{"formula": "ZrTiSe₂S₂", "sg": "P2/m", "xc": "rev-vdW-DF2", "density of states within about 0.2 eV of the Fermi level [states/eV per atom]": 0.133}
{"formula": "MnRh₂Ga", "sg": "Fm3̄m", "case": "ε_[001] = +0.75%, uniaxial", "xc": "r²SCAN+rVV10", "density of states within about 0.2 eV of the Fermi level [states/eV per atom]": 0.588, "mean Fermi velocity [10⁵ m/s]": 3.108, "spin polarisation near the Fermi level [%]": 64.50, "largest spin moment on one atom [μB]": 3.820, "energy relative to the unstrained cell [meV/atom]": 0.434, "uniaxial stress, positive in tension [GPa]": 1.383}
{"formula": "Mg₄Pd₃Zn", "sg": "R3̄m", "xc": "LDA", "density of states within about 0.2 eV of the Fermi level [states/eV per atom]": 0.349}
{"formula": "β-Sn", "sg": "I41/amd", "case": "-0.5% uniaxial strain along [001]", "xc": "PBEsol", "density of states within about 0.2 eV of the Fermi level [states/eV per atom]": 0.467, "mean Fermi velocity [10⁵ m/s]": 12.87, "energy relative to the unstrained cell [meV/atom]": 0.140, "uniaxial stress, positive in tension [GPa]": -0.400}